Task: estimate the DFT-HSE06 result for PbCN2 in Pnma, no. 62.
Answer: theoretical single-layer band gap 3.04 eV

Task: estimate the DFT-HSE06 result for Co2MnO6 in Cmce, no. 64.
Answer: theoretical single-layer band gap 2.64 eV

Q: What does DFT-HSE06 give for LiNO2·H2O in P21/c, no. 14?
A: The theoretical single-layer band gap is 4.79 eV.

Q: What does r²SCAN+rVV10 give for GaSe2 in Pm?
A: The theoretical single-layer band gap is 0.69 eV and the theoretical monolayer direct band gap is 0.73 eV.

Task: estimate the r²SCAN+rVV10 result for HfHTeCl in R3m.
Answer: theoretical single-layer band gap 2.21 eV and theoretical monolayer direct band gap 2.23 eV

Task: estimate the DFT-HSE06 result for CrI2Cl in C2/m, no. 12.
Answer: theoretical single-layer band gap 2.21 eV

Q: What does DFT-HSE06 give for AgPb4O4Cl in P4/n, no. 85?
A: The theoretical single-layer band gap is 3.81 eV.